Calculated properties

crystal	space group	functional	energy of formation [eV per atom]	observed
alpha-KrF2	I4/mmm	r²SCAN+rVV10	-0.15	KrF2 (solid): formation enthalpy = 15.5 kJ/mol (298 K)
DyCo₂SiB	P4/mmm	r²SCAN	-0.59	-